First-principles data

Crystal & Symmetry & Case & Theory & E$_{vac}$ − E$_{F}$ [eV] \\
\hline
monoclinic TaBa$_{3}$O$_{6}$ & C2/m, #12 & (111) slab, top layer O, then O, O and Ba & r²SCAN & 4.95 \\